{"formula": "La2CuSbSe4S", "sg": "Pnma", "xc": "r²SCAN+rVV10", "volume of the conventional unit cell [Å³]": 872.6, "number of atoms in the cell": 36, "volume per atom [Å³]": 24.24}
{"formula": "TiWRuPt", "sg": "P4mm, #99", "xc": "GGA-PBEsol", "volume of the conventional unit cell (4 atoms) [Å³]": 60.25}
{"formula": "Cs2Rb4Co2O5", "sg": "P42/mnm, #136", "xc": "PBE+U", "volume of the conventional unit cell [Å³]": 617.2, "number of atoms in the cell": 26}
{"formula": "Lu12Ni5Zn2", "sg": "Imm2, #44", "xc": "r²SCAN", "volume of the conventional unit cell [Å³]": 831.1, "number of atoms in the cell": 38}